Computed values

W2MoCo (space group R-3m) was studied in BEEF-vdW (remark: another spin order may be lower), where its net magnetic moment equals 0.97 μB per formula unit.
TlNbOI4 (space group C2) was studied in r2SCAN+rVV10, where its magnetic moment equals 0.00 μB per formula unit.
tetragonal Ru$_4$W$_{11}$ (space group No. 136) was studied in r2SCAN meta-GGA, where its total spin moment equals 0.00 μB per formula unit.
Within DFT (PBE), La3Pd5Ni2As4 (space group C2/m) is found to have a net moment of 0.00 μB/formula unit.
Within DFT (PBE), ScIr4Al8 (space group I4/mmm) is found to have a net moment per formula unit of 0.00 μB.
Within r2SCAN meta-GGA, Ti2V3Mn (space group R-3m) is found to have a total magnetic moment of 0.00 μB/formula unit.
monoclinic NaOTl (space group No. 8) was studied in r2SCAN+rVV10, where its total magnetization equals 0.00 μB per formula unit.
Within WC, tetragonal AuMn$_2$Zn (space group No. 123) (remark: not the ground state) is found to have a total magnetic moment of 7.66 μB/formula unit.
Within r2SCAN+rVV10, orthorhombic KNbO$_5$Ta (space group No. 38) is found to have a net magnetic moment of 0.00 μB per formula unit.
Within r2SCAN+rVV10, rhombohedral CoS$_2$Tl (space group No. 166) is found to have a total spin moment of 0.00 μB/formula unit.
GdRh2 (space group Fd-3m) was studied in optB86b-vdW, where its magnetic moment equals 6.98 μB/formula unit.
MgMnPCl (space group R3m) was studied in PBE+D3(BJ) (remark: not the ground state), where its total magnetization equals 4.34 μB per formula unit.
Within DFT (PBEsol), M-type lutetium tantalate (space group No. 15) is found to have a magnetic moment per formula unit of 0.00 μB.
Within rev-vdW-DF2, rhombohedral CsNaO (space group No. 166) is found to have a net magnetic moment of 0.00 μB per formula unit.
Within r2SCAN+rVV10, triclinic S$_{27}$Sb$_{17}$ (space group No. 1) is found to have a net magnetic moment of 0.90 μB per formula unit.
orthorhombic yttrium oxysulfide (Y$_2$O$_2$S) (space group No. 71) was studied in r2SCAN meta-GGA, where its magnetic moment per formula unit equals 0.00 μB.
Within r2SCAN+U, monoclinic Ba$_2$MnO$_7$Si$_2$ (space group No. 15) is found to have a total magnetization of 0.00 μB per formula unit.
monoclinic Pd$_2$SbSr$_2$ (space group No. 15) was studied in r2SCAN+rVV10, where its magnetic moment equals 0.00 μB per formula unit.
hexagonal ReSeTe (space group No. 187) was studied in PBE+D3(BJ), where its total spin moment per formula unit equals 0.26 μB.
orthorhombic indium tungstate was studied in HSE06 hybrid DFT, where its net magnetic moment equals 0.00 μB/formula unit.
Within r2SCAN meta-GGA, hexagonal N$_{16}$Nb$_3$Zr$_{13}$ (space group No. 187) is found to have a magnetic moment per formula unit of 0.00 μB.
Within r2SCAN meta-GGA, monoclinic Li$_{11}$Nb$_4$O$_{16}$ (space group No. 8) (remark: the magnetic order is undecided) is found to have a net magnetic moment of 1.00 μB/formula unit.
Within HSE12s, trigonal Ag$_2$Co$_3$Ni$_3$ (space group No. 156) (remark: doubtful: the cell isn't fully relaxed; another spin order may be lower) is found to have a net magnetic moment of 10.03 μB per formula unit.
rhombohedral CoCu$_2$Ni$_2$ (space group No. 160) was studied in DFT (PBEsol) (remark: another spin order may be lower), where its magnetic moment equals 2.19 μB/formula unit.